{"compound": "rhombohedral LaK2RbF6", "space_group": "R3, No. 146", "method": "DFT (r2SCAN)", "volume of the unit cell (hexagonal axes, 30 atoms) [Å³]": 647.1}
{"compound": "In4TeSeS2", "space_group": "P3m1", "method": "PBE+D3(BJ)", "conventional cell volume [Å³]": 467.9, "number of atoms in the cell": 16, "volume per atom [Å³]": 29.25}
{"compound": "monoclinic CdHg4O5", "space_group": "C2, No. 5", "method": "HSE06+D3", "cell volume V [Å³]": 298.8, "number of formula units Z": 2}
{"compound": "hexagonal Al3PdIrNiZr3", "space_group": "P-6, No. 174", "method": "LAK", "volume of the conventional unit cell [Å³]": 157.3, "number of formula units Z": 1}
{"compound": "V8Cr2Mn", "space_group": "C2/m", "method": "DFT (r2SCAN)", "volume of the conventional unit cell (22 atoms) [Å³]": 279.4}
{"compound": "trigonal Ti3N", "space_group": "P-31c, No. 163", "method": "DFT (r2SCAN)", "conventional cell volume [Å³]": 220.6, "number of formula units Z": 4}
{"compound": "LaY6Pd3", "space_group": "P63mc", "method": "DFT-PBE", "volume of the conventional unit cell (Z = 2) [Å³]": 552.4}
{"compound": "Al2Te5", "space_group": "C2/m", "method": "r2SCAN+rVV10", "volume of the conventional unit cell (14 atoms) [Å³]": 454.9}
{"compound": "hexagonal Sn2InNi", "space_group": "P-6m2, No. 187", "method": "DFT (LDA)", "unit cell volume (Z = 2) [Å³]": 171.8}
{"compound": "I-gold monobromide", "method": "r2SCAN+D3(BJ)", "unit cell volume [Å³]": 447.1, "number of formula units Z": 8}
{"compound": "trigonal Mo3O", "space_group": "P-31c, No. 163", "method": "DFT-PBEsol", "unit cell volume [Å³]": 208.5, "number of atoms in the cell": 16}
{"compound": "GeSiO4", "space_group": "P21", "method": "DFT-PBEsol", "unit cell volume (12 atoms) [Å³]": 177.2, "volume per atom [Å³]": 14.77}
{"compound": "cubic SnPtLuLi", "space_group": "F-43m, No. 216", "method": "DFT-PBE", "volume of the unit cell (16 atoms) [Å³]": 295.2, "volume per atom [Å³]": 18.45}
{"compound": "trigonal WTaN2", "space_group": "P3m1, No. 156", "method": "SevenNet-0 (machine-learned potential)", "unit cell volume (4 atoms) [Å³]": 50.35, "volume per atom [Å³]": 12.59}
{"compound": "tetragonal CrCuTe2", "space_group": "P-4m2, No. 115", "method": "SevenNet-0 (machine-learned potential)", "unit cell volume [Å³]": 111.8, "number of formula units Z": 1, "volume per atom [Å³]": 27.95}
{"compound": "tetragonal Mg4NaK3Sb4", "space_group": "I4mm, No. 107", "method": "PET-OMAD-S (machine-learned potential)", "unit cell volume [Å³]": 724.2, "number of formula units Z": 2, "volume per atom [Å³]": 30.18}